Computed values

r²SCAN predicts that CaAu2InGa [P4/nmm, no. 129] has an electric field gradient (EFG) Vzz at calcium nuclei of 1.06 ×10²¹ V/m², an EFG asymmetry (Ca) of 0.00, a Ca quadrupolar coupling magnitude of 1.05 MHz, a highest nuclear quadrupole resonance frequency of calcium of 0.225 MHz, an electric field gradient (EFG) Vzz at indium nuclei of -3.93 ×10²¹ V/m² and an EFG asymmetry (In) of 0.00.